Calculated properties

1. indium nitride, shear strain of +3% between the [11̄00] and [0001] directions: r2SCAN strain energy 2.225 meV per atom, shear stress component 1.517 GPa
2. C2H6N10O2 [P-1], +2% biaxial strain in the (001) plane: r2SCAN+D4 strain energy 1.180 meV per atom, average in-plane stress (σxx + σyy)/2 (tensile > 0) 1.007 GPa
3. Ba₃SrTa₂O₉ [#164], -2% (0001) biaxial strain: PBEsol strain energy 7.542 meV per atom, average in-plane stress (σxx + σyy)/2 (tensile > 0) -4.050 GPa
4. orthorhombic tridymite (silica) [#20], -1% axial strain in the [001] direction: MACE-MPA-0 (machine-learned potential) strain energy 0.330 meV per atom, uniaxial stress σ (positive in tension) -0.655 GPa
5. hcp iron [#194], +3% axial strain in the [11̄00] direction: PET-OMat-S (machine-learned potential) strain energy 8.701 meV per atom, uniaxial stress σ (positive in tension) 8.717 GPa
6. Pd7PbP2 [I4/mmm], -1.2% biaxial strain in the (001) plane: PBEsol strain energy 4.235 meV per atom, average in-plane stress (σxx + σyy)/2 (tensile > 0) -3.554 GPa
7. Ti₂AlN [#194], shear strain of +2.25% between the [0001] and [112̄0] directions: PET-OMAD-S (machine-learned potential) strain energy 2.148 meV per atom, shear stress component 2.397 GPa
8. zinc-blende CdTe [F-43m], +1.5% uniaxial strain along [110]: PBEsol strain energy 0.941 meV per atom, uniaxial stress σ (positive in tension) 0.588 GPa